LiH₂SeI [Pmma, orthorhombic] by r2SCAN+rVV10 => unit cell volume 207.5 Å³, number of atoms in the cell 10, volume per atom 20.75 Å³
Y₃NiIn₅ [P6̄2m, hexagonal] by r2SCAN => unit cell volume (9 atoms) 211.2 Å³